First-principles data

AgAu3InGa intermetallic (P21/m, monoclinic)
functional: r²SCAN
energy above hull: 74 meV/atom
cohesive energy: 3.18 eV/atom
states at Fermi level: 0.26 per eV per atom
unenhanced Sommerfeld coefficient: 3.60 mJ/(mol K²)
density: 13.4 g/cm³
formation energy with spin-orbit coupling: -0.120 eV/atom

Sn (I4/m)
functional: r²SCAN
energy above hull: 183 meV/atom
cohesive energy: 3.08 eV/atom
states at Fermi level: 0.47 per eV per atom
unenhanced Sommerfeld coefficient: 1.11 mJ/(mol K²)
density: 7.04 g/cm³
formation energy with spin-orbit coupling: 0.186 eV/atom
experiment: Sn (A5, I41/amd): density 7.3 g/cm³ (298 K); Sn (grey, Fd-3m): formation enthalpy -2.19 kJ/mol (298 K, relative to white Sn); Sn (phase not stated): cohesive energy 302 kJ/mol, or 3.13 eV per atom (heat of sublimation at 0 K, vapor pressure); Sn (white, I41/amd): Sommerfeld coefficient 1.75 mJ/(mol K²)

Ti2NiC (Cmcm)
functional: r²SCAN
energy above hull: 78 meV/atom
cohesive energy: 6.06 eV/atom
states at Fermi level: 0.42 per eV per atom
unenhanced Sommerfeld coefficient: 4.00 mJ/(mol K²)
density: 5.71 g/cm³

Ta2PtS5 (Cmcm)
functional: r2SCAN+rVV10
energy above hull: 104 meV/atom
cohesive energy: 5.72 eV/atom
states at Fermi level: 0.10 per eV per atom
unenhanced Sommerfeld coefficient: 2.00 mJ/(mol K²)
density: 7.23 g/cm³
formation energy with spin-orbit coupling: -0.935 eV/atom

thorium iron phosphide Th5Fe19P12 (C2/m, monoclinic)
functional: r²SCAN
energy above hull: 56 meV/atom
cohesive energy: 5.05 eV/atom
states at Fermi level: 0.41 per eV per atom
unenhanced Sommerfeld coefficient: 34.6 mJ/(mol K²)
density: 8.33 g/cm³
formation energy with spin-orbit coupling: -0.631 eV/atom

Pd4BiP (P21/m)
functional: r²SCAN
energy above hull: 91 meV/atom
cohesive energy: 4.03 eV/atom
states at Fermi level: 0.41 per eV per atom
unenhanced Sommerfeld coefficient: 5.82 mJ/(mol K²)
density: 10.71 g/cm³
formation energy with spin-orbit coupling: -0.321 eV/atom

SrCa3Rh intermetallic (Pm, monoclinic)
functional: r²SCAN
energy above hull: 43 meV/atom
cohesive energy: 2.90 eV/atom
states at Fermi level: 0.57 per eV per atom
unenhanced Sommerfeld coefficient: 6.70 mJ/(mol K²)
density: 2.94 g/cm³

copper ruthenium fluoride Cu3RuF8 (P21, monoclinic)
functional: r2SCAN+U
energy above hull: 92 meV/atom
states at Fermi level: 0.31 per eV per atom
unenhanced Sommerfeld coefficient: 8.9 mJ/(mol K²)
density: 4.95 g/cm³

cerium magnesium carbide Ce6Mg23C (Fm-3m, cubic)
functional: r²SCAN
energy above hull: 0.0 meV/atom
cohesive energy: 2.46 eV/atom
states at Fermi level: 0.62 per eV per atom
unenhanced Sommerfeld coefficient: 43.5 mJ/(mol K²)
density: 3.10 g/cm³

Zn(NH3)2Cl (C2/c, monoclinic)
functional: r2SCAN+rVV10
energy above hull: 70 meV/atom
cohesive energy: 3.16 eV/atom
states at Fermi level: 0.04 per eV per atom
unenhanced Sommerfeld coefficient: 0.8 mJ/(mol K²)
density: 1.91 g/cm³

barium lanthanum iridium oxide Ba2LaIrO6 (R-3, rhombohedral)
functional: r²SCAN
energy above hull: 0.0 meV/atom
cohesive energy: 5.75 eV/atom
states at Fermi level: 0.28 per eV per atom
unenhanced Sommerfeld coefficient: 6.6 mJ/(mol K²)
density: 7.41 g/cm³
formation energy with spin-orbit coupling: -2.550 eV/atom

ZnPtAsO6 (P-31c, trigonal)
functional: r²SCAN
energy above hull: 66 meV/atom
cohesive energy: 4.06 eV/atom
states at Fermi level: 0.36 per eV per atom
unenhanced Sommerfeld coefficient: 7.56 mJ/(mol K²)
density: 7.61 g/cm³
formation energy with spin-orbit coupling: -1.061 eV/atom

Sc2Pd5Zn intermetallic (Pbam, orthorhombic)
functional: r²SCAN
energy above hull: 0.0 meV/atom
cohesive energy: 4.65 eV/atom
states at Fermi level: 0.16 per eV per atom
unenhanced Sommerfeld coefficient: 3.12 mJ/(mol K²)
density: 9.19 g/cm³

La4PdIn12 intermetallic (Im-3m, cubic)
functional: r²SCAN
energy above hull: 0.0 meV/atom
cohesive energy: 3.50 eV/atom
states at Fermi level: 0.25 per eV per atom
unenhanced Sommerfeld coefficient: 9.9 mJ/(mol K²)
density: 7.67 g/cm³

FeNi14Rh intermetallic (Amm2, orthorhombic)
functional: r²SCAN
energy above hull: 32 meV/atom
cohesive energy: 4.71 eV/atom
states at Fermi level: 1.02 per eV per atom
unenhanced Sommerfeld coefficient: 38.4 mJ/(mol K²)
density: 9.34 g/cm³

MoSn2 intermetallic (P6222, hexagonal)
functional: r²SCAN
energy above hull: 61 meV/atom
cohesive energy: 3.99 eV/atom
states at Fermi level: 0.40 per eV per atom
unenhanced Sommerfeld coefficient: 2.82 mJ/(mol K²)
density: 8.86 g/cm³
formation energy with spin-orbit coupling: 0.064 eV/atom

Ca2YZn9 (R-3m)
functional: r²SCAN
energy above hull: 24 meV/atom
cohesive energy: 2.10 eV/atom
states at Fermi level: 0.41 per eV per atom
unenhanced Sommerfeld coefficient: 11.5 mJ/(mol K²)
density: 5.84 g/cm³

Co4Ni intermetallic (I4/m, tetragonal)
functional: r²SCAN
energy above hull: 27 meV/atom
cohesive energy: 4.70 eV/atom
states at Fermi level: 0.90 per eV per atom
unenhanced Sommerfeld coefficient: 10.60 mJ/(mol K²)
density: 9.14 g/cm³

La2Fe12Si7 (P-6)
functional: r²SCAN
energy above hull: 130 meV/atom
cohesive energy: 4.83 eV/atom
states at Fermi level: 0.64 per eV per atom
unenhanced Sommerfeld coefficient: 31.7 mJ/(mol K²)
density: 6.44 g/cm³

YRh4ZnGa2 intermetallic (P4/mmm, tetragonal)
functional: r²SCAN
energy above hull: 30 meV/atom
cohesive energy: 4.88 eV/atom
states at Fermi level: 0.19 per eV per atom
unenhanced Sommerfeld coefficient: 3.68 mJ/(mol K²)
density: 9.85 g/cm³

Sr3Cu2Zn2Bi4 intermetallic (P-3m1, trigonal)
functional: r2SCAN+rVV10
energy above hull: 82 meV/atom
cohesive energy: 3.05 eV/atom
states at Fermi level: 0.02 per eV per atom
unenhanced Sommerfeld coefficient: 0.6 mJ/(mol K²)
density: 7.36 g/cm³
formation energy with spin-orbit coupling: -0.511 eV/atom

Hf2InAl intermetallic (P4/mmm, tetragonal)
functional: r²SCAN
energy above hull: 26 meV/atom
cohesive energy: 5.02 eV/atom
states at Fermi level: 0.68 per eV per atom
unenhanced Sommerfeld coefficient: 6.36 mJ/(mol K²)
density: 10.38 g/cm³
formation energy with spin-orbit coupling: -0.341 eV/atom

MgTl2Pb intermetallic (P4/nmm, tetragonal)
functional: r²SCAN
energy above hull: 28 meV/atom
cohesive energy: 2.22 eV/atom
states at Fermi level: 0.27 per eV per atom
unenhanced Sommerfeld coefficient: 2.52 mJ/(mol K²)
density: 9.43 g/cm³
formation energy with spin-orbit coupling: -0.045 eV/atom

strontium bismuth sulfide Sr2BiS4 (Pbam, orthorhombic)
functional: r2SCAN+rVV10
energy above hull: 104 meV/atom
cohesive energy: 4.18 eV/atom
states at Fermi level: 0.53 per eV per atom
unenhanced Sommerfeld coefficient: 8.82 mJ/(mol K²)
density: 4.62 g/cm³
formation energy with spin-orbit coupling: -1.451 eV/atom

Pt2ZnAl (I4/mmm)
functional: r²SCAN
energy above hull: 27 meV/atom
cohesive energy: 4.96 eV/atom
states at Fermi level: 0.20 per eV per atom
unenhanced Sommerfeld coefficient: 1.92 mJ/(mol K²)
density: 14.11 g/cm³
formation energy with spin-orbit coupling: -0.819 eV/atom

TiCuIn (Cmcm)
functional: r²SCAN
energy above hull: 43 meV/atom
cohesive energy: 3.83 eV/atom
states at Fermi level: 0.47 per eV per atom
unenhanced Sommerfeld coefficient: 3.36 mJ/(mol K²)
density: 7.65 g/cm³

calcium molybdenum arsenide Ca2Mo3As3 (P-6m2, hexagonal)
functional: r²SCAN
energy above hull: 0.0 meV/atom
cohesive energy: 4.46 eV/atom
states at Fermi level: 0.14 per eV per atom
unenhanced Sommerfeld coefficient: 2.72 mJ/(mol K²)
density: 5.87 g/cm³

Y6CTe2 (P21/c, monoclinic)
functional: r2SCAN+rVV10
energy above hull: 50 meV/atom
cohesive energy: 5.13 eV/atom
states at Fermi level: 0.74 per eV per atom
unenhanced Sommerfeld coefficient: 15.75 mJ/(mol K²)
density: 5.57 g/cm³
formation energy with spin-orbit coupling: -0.821 eV/atom

strontium magnesium gold germanide Sr2MgAu4Ge3 (P-4m2, tetragonal)
functional: r²SCAN
energy above hull: 26 meV/atom
cohesive energy: 3.64 eV/atom
states at Fermi level: 0.42 per eV per atom
unenhanced Sommerfeld coefficient: 9.9 mJ/(mol K²)
density: 9.22 g/cm³
formation energy with spin-orbit coupling: -0.598 eV/atom

VMoAs4 (Cm)
functional: r²SCAN
energy above hull: 0.0 meV/atom
cohesive energy: 3.98 eV/atom
states at Fermi level: 0.27 per eV per atom
unenhanced Sommerfeld coefficient: 3.84 mJ/(mol K²)
density: 7.46 g/cm³

SrLa3In4 intermetallic (P4/mmm, tetragonal)
functional: r²SCAN
energy above hull: 31 meV/atom
cohesive energy: 3.50 eV/atom
states at Fermi level: 0.63 per eV per atom
unenhanced Sommerfeld coefficient: 11.84 mJ/(mol K²)
density: 6.35 g/cm³

Eu2Ir2GeC (Immm, orthorhombic)
functional: r²SCAN
energy above hull: 0.0 meV/atom
cohesive energy: 5.66 eV/atom
states at Fermi level: 0.59 per eV per atom
unenhanced Sommerfeld coefficient: 8.28 mJ/(mol K²)
density: 10.34 g/cm³
formation energy with spin-orbit coupling: -0.648 eV/atom